Formula, Symmetry, Method, Remark, Total magnetic moment [μB/formula unit]
CdCrBO4, Ccc2, r²SCAN, another spin order may be lower, 3.00